| crystal | symmetry | theory | result |
|---|---|---|---|
| Ti2Ir2BiAs | Pm | r2SCAN with HSE06 band edges | p-type doping limit above the VBM -0.19 eV; n-type pinning energy below the conduction band minimum 0.17 eV |
| Ba3NF3 | P21/m | r2SCAN with HSE06 band edges | p-type doping limit above the VBM 1.12 eV; n-type pinning energy below the conduction band minimum 0.36 eV |
| BiBaSbO₆ | P-31c | r2SCAN with HSE06 band edges | p-type doping limit above the VBM 1.23 eV |
| 4H-Ge | P6₃/mmc | r2SCAN with HSE06 band edges | p-type doping limit above the VBM -1.64 eV; n-type pinning energy below the conduction band minimum -0.60 eV |
| wurtz-stannite CdLi₂SiS₄ | - | r2SCAN with HSE06 band edges | p-type doping limit above the VBM 0.96 eV; n-type pinning energy below the conduction band minimum 1.06 eV |
| AlGaCu₂Te₄ | I-4 | r2SCAN+rVV10 with HSE06 band edges | p-type doping limit above the VBM -0.35 eV; n-type pinning energy below the conduction band minimum 0.87 eV |
| PtTeSe₄ | C2/m | r2SCAN+rVV10 with HSE06 band edges | p-type doping limit above the VBM -0.36 eV |
| BeZn₃Se₄ | I-42m | r2SCAN with HSE06 band edges | p-type doping limit above the VBM -0.46 eV; n-type pinning energy below the conduction band minimum 0.35 eV |
| lonsdaleite Si | - | r2SCAN with HSE06 band edges | p-type doping limit above the VBM -1.55 eV; n-type pinning energy below the conduction band minimum -1.17 eV |
| AlYSr₂Te₅ | Cmc2₁ | r2SCAN+rVV10 with HSE06 band edges | p-type doping limit above the VBM 0.31 eV; n-type pinning energy below the conduction band minimum -0.08 eV |
| BeAg₂SiSe₄ | I-4 | r2SCAN with HSE06 band edges | p-type doping limit above the VBM 0.03 eV; n-type pinning energy below the conduction band minimum 1.17 eV |
| perovskite SnCaO₃ | - | r2SCAN with HSE06 band edges | p-type doping limit above the VBM 1.41 eV; n-type pinning energy below the conduction band minimum -0.36 eV |
| CdBeGe₂P₄ | I-4 | r2SCAN with HSE06 band edges | p-type doping limit above the VBM 0.27 eV; n-type pinning energy below the conduction band minimum 0.16 eV |
| stannite-type SnZnCu₂S₄ | - | r2SCAN with HSE06 band edges | p-type doping limit above the VBM 0.18 eV; n-type pinning energy below the conduction band minimum 0.39 eV |